DFT results

## Be₁₇Nb₂(011̄2) surface (R3̄m), terminated by 3 Be, with 3 Be and NbBe₃ beneath
r2SCAN results
WF: 4.4 eV

## BaSrGa3 (Cmcm), (170) surface, ending in Ga (out of BaGa) over Sr, Ba (out of BaGa), Ga, Ga, Ga (out of BaGa), Sr, Sr, Ba (out of BaGa) and Ga
r2SCAN results
WF: 2.5 eV

## Ge₃Se₂(0001) surface (P3̄m1)
r2SCAN results
WF: 4.8 eV

## Al₈Au₄CaSi(100) surface (P4mm), CaAu₂Al₄-terminated, with Au₂Al₄Si beneath
r2SCAN results
WF: 4.2 eV

## Fe₂Sn₁₃(001) surface (P1̄), film 15.7 angstroms in thickness
PBEsol results
WF: 4.3 eV

## BiEu₂S₄(100) surface (Pnma), Eu-terminated, with S beneath
r2SCAN results
WF: 4.3 eV

## ScTeY(100) surface (P4/nmm), film 8.4 angstroms in thickness
r2SCAN+SOC results
WF: 3.4 eV

## AuRu₂Sc₃(101) surface (P4/mmm), film 12.3 angstroms in thickness
MGGAC results
WF: 3.4 eV

## Fe3C-type Pt₃Si(101) surface
r2SCAN results
WF: 5.4 eV

## FeSi₂Y(061) surface (Cmcm)
r2SCAN results
WF: 4.0 eV

## orthorhombic CaNbO₃(112) surface
PBEsol results
WF: 2.9 eV

## BFe₄Gd(101̄0) surface (P6/mmm), FeB-terminated, with 4 Fe beneath
r2SCAN results
WF: 4.4 eV